Simulation summary

NiAu₃Mo (C2/c) was studied in r2SCAN meta-GGA, where its unit cell volume (Z = 4) equals 314.9 Å³ and its volume per atom equals 15.74 Å³.
Within r2SCAN meta-GGA, La2YAl2 (Immm) is found to have a unit cell volume of 284.7 Å³ and a number of atoms in the cell of 10.
GaPtLi₂ (F4̄3m) was studied in r2SCAN meta-GGA, where its volume of the conventional unit cell equals 217.4 Å³ and its number of formula units Z equals 4.
Within r²SCAN+rVV10, C₁₁H₁₃F₃O₇ (P2₁) is found to have a conventional cell volume (Z = 2) of 648.7 Å³ and a volume per atom of 9.540 Å³.
RuCeC₂ (Cmcm) was studied in r2SCAN meta-GGA, where its unit cell volume equals 213.9 Å³ and its number of formula units Z equals 4.
Within optB88-vdW, ZrTiBr8 (P2) is found to have a conventional cell volume of 309.5 Å³, a number of formula units Z of 1 and a volume per atom of 30.95 Å³.
Ti₅Sc₃N₅ (C2/m) was studied in r2SCAN meta-GGA, where its unit cell volume equals 646.9 Å³, its number of formula units Z equals 4 and its volume per atom equals 12.44 Å³.
Cd₂NH (R3̄m) was studied in PET-OMAD-S (machine-learned potential), where its cell volume (hexagonal axes) equals 153.0 Å³ and its number of formula units Z equals 3.
CdTeMoO₆ (P4̄2₁m) was studied in r²SCAN+rVV10, where its unit cell volume equals 248.9 Å³ and its number of atoms in the cell equals 18.
Within DFT-LDA, HfGe₂SiO₈ (I4̄m2) is found to have a cell volume V of 247.8 Å³ and a number of atoms in the cell of 24.
Within DFT (PBE), MgMn2O4 (Fddd) is found to have a conventional cell volume (56 atoms) of 625.9 Å³.
LaSr₃Sb₃ (Cc) was studied in r²SCAN+rVV10, where its volume of the unit cell equals 967.1 Å³ and its number of atoms in the cell equals 28.
BeSiP₂ (I4̄2d) was studied in LAK, where its cell volume V equals 270.7 Å³, its number of formula units Z equals 4 and its volume per atom equals 16.92 Å³.
Within DFT (PBEsol), Zn₄LaBa (P6/mmm) is found to have a cell volume (Z = 1) of 145.3 Å³.
Within OFR2, Ta2CrRu (P4/mmm) is found to have a unit cell volume of 59.76 Å³, a number of formula units Z of 1 and a volume per atom of 14.94 Å³.
Cu₂Ca₃O₅ (Immm) was studied in r²SCAN+D4, where its cell volume V (20 atoms) equals 239.7 Å³.
NiBaN (Cmcm) was studied in r2SCAN meta-GGA, where its unit cell volume equals 249.6 Å³, its number of atoms in the cell equals 12 and its volume per atom equals 20.80 Å³.
Within r2SCAN meta-GGA, Cu₂S (Fm3̄m) is found to have a volume of the unit cell of 169.0 Å³ and a number of atoms in the cell of 12.
sinoite (Si₂N₂O) was studied in DFT-LDA, where its unit cell volume (20 atoms) equals 235.0 Å³.
orthorhombic FeBiO₃ was studied in r²SCAN+rVV10, where its unit cell volume equals 236.8 Å³ and its number of atoms in the cell equals 20.
Within DFT-LDA, InCa₃O (Pm3̄m) is found to have a conventional cell volume (Z = 1) of 107.9 Å³.
NbKF₅ (C2/c) was studied in r2SCAN meta-GGA, where its unit cell volume (28 atoms) equals 539.6 Å³ and its volume per atom equals 19.27 Å³.
Within r2SCAN meta-GGA, Li₅Pt (C2/m) is found to have a conventional cell volume (Z = 2) of 194.4 Å³.
Within r2SCAN meta-GGA, Ca3Al (Pm-3m) is found to have a unit cell volume of 127.6 Å³, a number of formula units Z of 1 and a volume per atom of 31.89 Å³.
NaYTe4O10 (P42/nbc) was studied in vdW-DF-cx, where its unit-cell volume equals 1071 Å³ and its number of formula units Z equals 4.
Within DFT (PBEsol), NiRhMg₄ (I422) is found to have a cell volume (12 atoms) of 209.9 Å³ and a volume per atom of 17.50 Å³.
Within r²SCAN+rVV10, HgK₂GeTe₄ (I4̄2m) is found to have a unit-cell volume of 523.4 Å³ and a number of atoms in the cell of 16.
BiCl₃ (Pmmn) was studied in DFT-LDA, where its unit cell volume equals 209.6 Å³ and its number of formula units Z equals 2.
Within r2SCAN meta-GGA, MoNi6Zn (Pmm2) is found to have a unit cell volume (8 atoms) of 90.16 Å³.
hcp La was studied in optB88-vdW, where its volume of the conventional unit cell equals 73.22 Å³, its number of atoms in the cell equals 2 and its volume per atom equals 36.61 Å³.
Hg2STe (P3m1) was studied in PET-OMat-S (machine-learned potential), where its unit cell volume equals 127.6 Å³ and its number of atoms in the cell equals 4.
CoSbSe (Pca2₁) was studied in r2SCAN meta-GGA, where its conventional cell volume equals 216.8 Å³ and its number of atoms in the cell equals 12.